Computed values

With HSE06 + SOC, we obtain for hole carriers in Si5O(PO4)6 (space group R-3, No. 148) (remark: The holes are so heavy that they may hop rather than move in bands, which the calculation assumes) a Seebeck coefficient at 600 K (doping 1e+18 per cm³) of 783 μV/K, a Seebeck coefficient at 600 K (doping 1e+19 per cm³) of 585 μV/K, a Seebeck coefficient at 600 K (doping 1e+20 per cm³) of 386 μV/K and a Seebeck coefficient at 600 K (doping 1e+21 per cm³) of 185 μV/K.
Calculations on monolayer ZrS2 on graphite with r2SCAN+rVV10 with HSE06 band edges (remark: this method failed a lab check: a barrier's change between two contacts, against spectra) yield an electron barrier of 0.253 eV and a hole barrier of 1.733 eV.